Calculated properties

[optB86b-vdW] URh₂Si₂ [#139], +3.6% biaxial strain in the (110) plane: N(E) within ~0.4 eV of EF = 1.475 states/eV per atom, largest local magnetic moment (spin contribution) = 1.933 Bohr magnetons; vs lab value: unstrained URh2Si2 (ThCr2Si2 type, I4/mmm): ordered moment = 2 μB (for U)
[r2SCAN+U] Ag₂FeF₅ [#71]: vibrational free energy F_vib at T = 50 K = 40 meV atom⁻¹, vibrational free energy F_vib at T = 100 K = 36 meV atom⁻¹, vibrational free energy F_vib at T = 200 K = 18 meV atom⁻¹, vibrational free energy F_vib at T = 600 K = -135 meV atom⁻¹, vibrational free energy F_vib at T = 1000 K = -361 meV atom⁻¹
[r2SCAN+U+rVV10] CrSbO2F6 [P-1]: elastic modulus c24 = 2.8 GPa, elastic modulus c25 = 0.0 GPa, elastic modulus c26 = -4.6 GPa, elastic modulus c34 = 1.3 GPa, elastic modulus c35 = -7.2 GPa, elastic modulus c36 = -2.1 GPa
[r2SCAN] Sn4(C2O4)(PO4)2 [P21/c]: mean Bader atomic volume of tin = 24.3 Å^3, mean Bader atomic volume of carbon = 5.3 Å^3, mean Bader atomic volume of phosphorus = 2.8 Å^3, mean Bader atomic volume of oxygen = 16.1 Å^3
[r2SCAN on a learned potential's paths] vysotskite (palladium monosulfide), interstitial palladium (Pdᵢ) diffusion, ion charge: 2, path: the easiest: diffusion barrier = 0.63 eV
[HSE06] Ba₃SrRu₂O₉ [#15]: calculated band gap = 2.81 eV
[r2SCAN] PtZnGa [#131]: mean atoms-in-molecules (AIM) charge on Pt = -1.24 e, mean atoms-in-molecules (AIM) charge on Zn = 0.56 e, mean atoms-in-molecules (AIM) charge on Ga = 0.67 e
[HSE06+SOC] Zn₂SnSiP₄ [#82], hole transport: S (900 K, doping 1e+18 cm⁻³) = 702 μV/K, S (900 K, doping 1e+19 cm⁻³) = 504 μV/K, S (900 K, doping 1e+20 cm⁻³) = 309 μV/K, S (900 K, doping 1e+21 cm⁻³) = 134 μV/K
[r2SCAN+rVV10] Pnma SrRuO₃(010)/Pm3̄m CuAu₃(100) interface: ideal work of separation = 2.00 J/m^2, minimum distance across the interface d_min = 1.93 Å, contact potential difference (CPD) = -0.0399 eV
[PET-OMat-S (machine-learned potential)] Ta₂Sn [#139]: c44 = 98.37 GPa, Poisson's ratio (Hill) = 0.282, speed of sound (longitudinal, polycrystalline) = 4.393 km/s, vt (polycrystal) = 2.419 km/s, Debye temperature (elastic) = 299.4 K
[r2SCAN+U] CoPdPt₂O₆ [#65]: magnetic moment = 0.00 μ_B/atom
[r2SCAN shifted to the HSE06 gap] Sr₃CuIrO₆ [#15]: calculated offset of the absorption onset above the band gap = 0.04 eV, direct absorption onset at α = 10 μm⁻¹ = 2.07 eV, absorption coefficient at 589 nm from direct transitions = 12 per μm, ideal PCE at 0.5 μm absorber thickness (direct transitions only) = 28.3 %